Compound & Space group & Functional & Remark & E$_{mix}$ (ref. YbCo$_{2}$ and LuCo$_{2}$, both Fd-3m) [meV/atom] \\
\hline
Yb3LuCo8 & P-4m2 & HISS & doubtful: it includes the strain energy of another functional's geometry & -17.69 \\